Computed values

SrPd$_2$Sn$_2$ (I4/mmm, no. 139) by PBEsol+DMFT -> electronic heat capacity coefficient γ 6.445 mJ/(mol K²)
Co6GaAl5 (Cmmm) by PBEsol+DMFT -> electronic heat capacity coefficient γ 14.56 mJ/(mol K²)